First-principles data

brannerite-type copper(II) metavanadate in C2/m, Cu 2p3/2 core level
functional: HSE
binding energy from the valence band top: 928.53 eV

Sc2TiAgN in P4/mmm
functional: r²SCAN
log moment slope with log volume: 4.61
hydrostatic bulk modulus: 125 GPa

Bi2NiUO8 in Cmmm
functional: r2SCAN+U
net magnetic moment: 0.0 μB per atom

Sr2ZnP2 in I4/mmm
functional: r²SCAN
volume: 30 Å³ per atom